Calculated properties

At the r2SCAN level, ScTe in No. 194 (calculated at 600 K) (remark: metallic, and in good metals electrons carry most of the heat; by r2SCAN, their part is 9 W/(m K) at 300 K; the lattice part leaves out scattering by electrons, so may be too high) shows a lattice thermal conductivity within one 100 nm grain (a) of 1.6 W/(m K), a lattice thermal conductivity within one 100 nm grain (b) of 1.6 W/(m K) and a lattice thermal conductivity within one 100 nm grain (c) of 2.6 W/(m K). According to r2SCAN, AgAuTeS3 in No. 11 (calculated at 300 K) has a lattice thermal conductivity within one 100 nm grain (a) of 0.67 W/(m K), a lattice thermal conductivity within one 100 nm grain (b) of 1.6 W/(m K) and a lattice thermal conductivity within one 100 nm grain (c) of 1.4 W/(m K). According to r2SCAN, La2SnS5 in No. 55 (calculated at 600 K) has a lattice thermal conductivity within one 100 nm grain (a) of 0.74 W/(m K), a lattice thermal conductivity within one 100 nm grain (b) of 0.86 W/(m K) and a lattice thermal conductivity within one 100 nm grain (c) of 1.5 W/(m K). According to r2SCAN, Y3AlVS7 in No. 173 (calculated at 600 K) has a lattice thermal conductivity within one 100 nm grain (a) of 0.85 W/(m K), a lattice thermal conductivity within one 100 nm grain (b) of 0.85 W/(m K) and a lattice thermal conductivity within one 100 nm grain (c) of 1.4 W/(m K). At the r2SCAN level, Ba2YTaO6 in No. 87 (calculated at 300 K) shows a lattice thermal conductivity within one 100 nm grain (a) of 1.9 W/(m K), a lattice thermal conductivity within one 100 nm grain (b) of 1.9 W/(m K) and a lattice thermal conductivity within one 100 nm grain (c) of 2.1 W/(m K). At the r2SCAN level, Ca2LaAgF8 in No. 139 (calculated at 300 K) shows a lattice thermal conductivity within one 100 nm grain (a) of 2.3 W/(m K), a lattice thermal conductivity within one 100 nm grain (b) of 2.3 W/(m K) and a lattice thermal conductivity within one 100 nm grain (c) of 2.1 W/(m K). At the r²SCAN+rVV10 level, Rb3InS3 in No. 12 (calculated at 300 K) shows a lattice thermal conductivity within one 100 nm grain (a) of 0.68 W/(m K), a lattice thermal conductivity within one 100 nm grain (b) of 0.46 W/(m K) and a lattice thermal conductivity within one 100 nm grain (c) of 0.58 W/(m K). At the r2SCAN level, MgP4 in No. 14 (calculated at 600 K) shows a lattice thermal conductivity within one 100 nm grain (a) of 2.3 W/(m K), a lattice thermal conductivity within one 100 nm grain (b) of 3.0 W/(m K) and a lattice thermal conductivity within one 100 nm grain (c) of 3.0 W/(m K). According to r²SCAN+rVV10, Au2InTe3 in Cc (at 300 K) (remark: metallic, and in good metals electrons carry most of the heat; the lattice part leaves out scattering by electrons, so may be too high) has a lattice thermal conductivity within one 100 nm grain (a) of 0.57 W/(m K), a lattice thermal conductivity within one 100 nm grain (b) of 0.54 W/(m K) and a lattice thermal conductivity within one 100 nm grain (c) of 0.62 W/(m K). According to r2SCAN, TlBS3 in No. 14 (calculated at 300 K) has a lattice thermal conductivity within one 100 nm grain (a) of 0.34 W/(m K), a lattice thermal conductivity within one 100 nm grain (b) of 0.19 W/(m K) and a lattice thermal conductivity within one 100 nm grain (c) of 1.1 W/(m K). At the r2SCAN level, V3S4 in No. 176 (calculated at 300 K) shows a lattice thermal conductivity within one 100 nm grain (a) of 2.5 W/(m K), a lattice thermal conductivity within one 100 nm grain (b) of 2.5 W/(m K) and a lattice thermal conductivity within one 100 nm grain (c) of 6.2 W/(m K). According to r2SCAN, YMoN3 in No. 15 (calculated at 600 K) has a lattice thermal conductivity within one 100 nm grain (a) of 2.3 W/(m K), a lattice thermal conductivity within one 100 nm grain (b) of 1.9 W/(m K) and a lattice thermal conductivity within one 100 nm grain (c) of 3.8 W/(m K).